hexagonal CsHf$_{3}$SnSb$_{4}$ in P6/mmm, no. 191 was studied in r2SCAN+rVV10, where its cell volume (Z = 1) equals 272.8 Å³.
Within r2SCAN+D3(BJ), CaC6 in R-3m is found to have a volume of the unit cell (hexagonal axes, 21 atoms) of 214.8 Å³.
Within PET-OMAD-S (machine-learned potential), hexagonal MgPt$_{2}$ in P$\bar{6}$2m, no. 189 is found to have a volume of the conventional unit cell (Z = 2) of 91.17 Å³.
Within DFT-r2SCAN, triclinic Mg$_{9}$PdSi$_{10}$P$_{20}$ in P1, no. 1 is found to have a unit cell volume (Z = 1) of 830.4 Å³.
Within rev-vdW-DF2, monoclinic TiPtS$_{4}$ in P2/m, no. 10 is found to have a unit-cell volume (Z = 1) of 113.4 Å³.
monoclinic Y$_{2}$ScNiZn$_{2}$ in P2/m, no. 10 was studied in DFT-HSE06, where its cell volume V equals 122.6 Å³, its number of atoms in the cell equals 6 and its volume per atom equals 20.43 Å³.
Within rev-vdW-DF2, Hf3ZrS8 in Cm is found to have a conventional cell volume of 537.0 Å³ and a number of formula units Z of 2.
monoclinic NbV$_{2}$Ga$_{3}$ in C2/m, no. 12 was studied in DFT-HSE06, where its unit cell volume (12 atoms) equals 175.5 Å³.
triclinic Cr$_{2}$XeF$_{10}$ in P$\bar{1}$, no. 2 was studied in r2SCAN+U+rVV10, where its unit cell volume (52 atoms) equals 754.0 Å³.
rhombohedral BaSrPBr in R3m, no. 160 was studied in vdW-DF, where its cell volume V (hexagonal axes, 12 atoms) equals 437.7 Å³ and its volume per atom equals 36.48 Å³.
tetragonal pentamolybdenum trisilicide in I4/mcm, no. 140 was studied in r2SCAN+rVV10, where its cell volume (32 atoms) equals 452.5 Å³ and its volume per atom equals 14.14 Å³.
Within Tersoff (force field), SiGe in P3m1 is found to have a volume of the unit cell of 170.2 Å³ and a number of formula units Z of 4.
Co3AgPt2Sb6 in R-3 was studied in PET-OMat-S (machine-learned potential), where its unit cell volume (hexagonal axes, 36 atoms) equals 694.9 Å³ and its volume per atom equals 19.30 Å³.
triclinic C$_{3}$S$_{8}$ in P$\bar{1}$, no. 2 was studied in MACE-MPA-0+D3(BJ) (machine-learned potential), where its unit cell volume (22 atoms) equals 441.6 Å³.
Within DFT-PBEsol, monoclinic HfAg in P2$_{1}$/m, no. 11 (remark: doubtful: it relaxed to a cell whose proportions differ from the given one's by over 8%) is found to have a conventional cell volume (4 atoms) of 76.42 Å³ and a volume per atom of 19.11 Å³.
LaGa2 in P6/mmm was studied in DFT-r2SCAN, where its conventional cell volume equals 71.68 Å³ and its number of atoms in the cell equals 3.
Within DFT-HSE06, rhombohedral InGa$_{3}$P$_{3}$As in R3m, no. 160 is found to have a volume of the unit cell (hexagonal axes) of 535.0 Å³ and a number of formula units Z of 3.
monoclinic AuCo$_{2}$BiO$_{4}$ in C2/m, no. 12 was studied in PET-OMat-S (machine-learned potential), where its unit-cell volume (16 atoms) equals 197.1 Å³.
orthorhombic Cu$_{4}$In$_{3}$Sn in Pmm2, no. 25 was studied in DFT-PBE, where its unit cell volume equals 146.4 Å³ and its number of formula units Z equals 1.
Within DFT-r2SCAN, cubic ordered TaW$_{0.5}$Mo$_{0.5}$ in Fm$\bar{3}$m, no. 225 is found to have a cell volume V of 267.4 Å³ and a number of atoms in the cell of 16.
Ga2InPAs2 in P3m1 was studied in DFT-PBEsol, where its cell volume V equals 283.0 Å³ and its number of atoms in the cell equals 12.
Within DFT-HSE06, trigonal CsTlWO$_{4}$ in P$\bar{3}$m1, no. 164 is found to have a unit cell volume of 316.0 Å³, a number of formula units Z of 2 and a volume per atom of 22.57 Å³.
Rb2Na2MgZn3As4 in Fmm2 was studied in BEEF-vdW, where its unit cell volume (48 atoms) equals 1272 Å³ and its volume per atom equals 26.49 Å³.
cubic Cs$_{3}$OI in Pm$\bar{3}$m, no. 221 was studied in N12, where its volume of the unit cell (5 atoms) equals 204.4 Å³.